DFT results

Formula; Space group; Case; Theory; Result
Rb(HF)F·H2O; P21; -; r²SCAN+rVV10; formation energy -1.83 eV atom⁻¹
defect chalcopyrite ZnGa2S4; I-4; -; HSE06; net spin moment 0.00 Bohr magnetons per atom
rock salt lanthanum monotelluride; -; (001) slab, t_film = 13.0 Å; RPBE; average DOS within approximately ±0.2 eV of the Fermi level 0.652 states/eV per atom
K4CaBi2; No. 166; -; r²SCAN+rVV10; "wavenumber of the softest optical phonon 39 1/cm; highest Γ-point phonon frequency including LO–TO splitting 163 1/cm; frequency ω for in-phase motion of calcium and its periodic copies 102 1/cm"
La2BiTe; R-3m; -; PBEsol with the coupling to phonons; electronic specific heat coefficient γ 5.47 mJ/(mol K²)
NaNdTi2O6; Pmn21; -; r2SCAN; volume per atom 11.4 Å³ per atom
Se5O4; No. 3; -; optB86b-vdW; volume per atom 22.3 Å³ per atom
CsCl-type ruthenium monoaluminide; -; +4.5% [110]/[001] shear strain; PET-OMat-S (machine-learned potential); "strain energy Es 10.75 meV/atom; tangential stress 5.593 GPa"